First-principles data

With DFT-r2SCAN, we obtain for PtSn5 intermetallic (space group #140) a mean atoms-in-molecules (AIM) charge on Pt of -1.25 e and a mean atoms-in-molecules (AIM) charge on Sn of 0.25 e.
Calculations on ordered Sc3GeTe1.5S0.5 (space group #12) with DFT-r2SCAN yield a mean atoms-in-molecules (AIM) charge on Sc of 1.59 e, a mean atoms-in-molecules (AIM) charge on Ge of -1.98 e, a mean atoms-in-molecules (AIM) charge on Te of -1.33 e and a mean atoms-in-molecules (AIM) charge on S of -1.63 e.
With DFT-r2SCAN, we obtain for Mo4Ir5Zn (space group P4/mmm) a mean atoms-in-molecules (AIM) charge on Mo of 0.91 e, a mean atoms-in-molecules (AIM) charge on Ir of -0.82 e and a mean atoms-in-molecules (AIM) charge on Zn of 0.49 e.
With DFT-r2SCAN, we obtain for Ra2B2O5 (space group #2) a mean atoms-in-molecules (AIM) charge on Ra of 1.67 e, a mean atoms-in-molecules (AIM) charge on B of 2.39 e and a mean atoms-in-molecules (AIM) charge on O of -1.63 e.
With DFT-r2SCAN, we obtain for Sc4Rh2PdAg intermetallic (space group #166) a mean atoms-in-molecules (AIM) charge on Sc of 1.57 e, a mean atoms-in-molecules (AIM) charge on Rh of -1.82 e, a mean atoms-in-molecules (AIM) charge on Pd of -1.52 e and a mean atoms-in-molecules (AIM) charge on Ag of -1.14 e.
Calculations on HgRbSbCl6 (space group #149) with r2SCAN+rVV10 yield a mean atoms-in-molecules (AIM) charge on Rb of 0.88 e, a mean atoms-in-molecules (AIM) charge on Hg of 0.98 e, a mean atoms-in-molecules (AIM) charge on Sb of 1.71 e and a mean atoms-in-molecules (AIM) charge on Cl of -0.59 e.
Calculations on Co2Si (space group Pnma) with DFT-r2SCAN yield a mean atoms-in-molecules (AIM) charge on Co of -0.25 e and a mean atoms-in-molecules (AIM) charge on Si of 0.50 e.
Calculations on Fe5NiAl6 (space group Cmmm) with DFT-r2SCAN yield a mean atoms-in-molecules (AIM) charge on Fe of -1.24 e, a mean atoms-in-molecules (AIM) charge on Ni of -1.63 e and a mean atoms-in-molecules (AIM) charge on Al of 1.30 e.
With r2SCAN+U, we obtain for the magnesium nickel iron oxide Mg30NiFeO32 (space group #123) a mean atoms-in-molecules (AIM) charge on Mg of 1.74 e, a mean atoms-in-molecules (AIM) charge on Ni of 1.24 e, a mean atoms-in-molecules (AIM) charge on Fe of 1.39 e and a mean atoms-in-molecules (AIM) charge on O of -1.72 e.
With r2SCAN+rVV10, we obtain for C4H9N (space group #14) a mean atoms-in-molecules (AIM) charge on C of 0.17 e, a mean atoms-in-molecules (AIM) charge on H of 0.05 e and a mean atoms-in-molecules (AIM) charge on N of -1.10 e.
With DFT-r2SCAN, we obtain for La3Zn2Al3 (space group Cmcm) a mean atoms-in-molecules (AIM) charge on La of 1.23 e, a mean atoms-in-molecules (AIM) charge on Zn of -1.08 e and a mean atoms-in-molecules (AIM) charge on Al of -0.51 e.
With DFT-r2SCAN, we obtain for the strontium magnesium silver arsenide Sr2MgAg3As4 (space group #115) a mean atoms-in-molecules (AIM) charge on Sr of 1.47 e, a mean atoms-in-molecules (AIM) charge on Mg of 1.60 e, a mean atoms-in-molecules (AIM) charge on Ag of -0.16 e and a mean atoms-in-molecules (AIM) charge on As of -1.01 e.
With r2SCAN+U, we obtain for Na6FeF8 (space group Immm) a mean atoms-in-molecules (AIM) charge on Na of 0.90 e, a mean atoms-in-molecules (AIM) charge on Fe of 1.55 e and a mean atoms-in-molecules (AIM) charge on F of -0.87 e.
Calculations on Ir4Zn5Ga (space group C2/m) with DFT-r2SCAN yield a mean atoms-in-molecules (AIM) charge on Ir of -0.81 e, a mean atoms-in-molecules (AIM) charge on Zn of 0.51 e and a mean atoms-in-molecules (AIM) charge on Ga of 0.71 e.
With DFT-r2SCAN, we obtain for LaMgGa2 intermetallic (space group #62) a mean atoms-in-molecules (AIM) charge on La of 1.42 e, a mean atoms-in-molecules (AIM) charge on Mg of 1.39 e and a mean atoms-in-molecules (AIM) charge on Ga of -1.41 e.
With r2SCAN+U, we obtain for MnSeO4·H2O (space group C2/c) a mean atoms-in-molecules (AIM) charge on Mn of 1.62 e, a mean atoms-in-molecules (AIM) charge on H of 0.65 e, a mean atoms-in-molecules (AIM) charge on Se of 2.99 e and a mean atoms-in-molecules (AIM) charge on O of -1.18 e.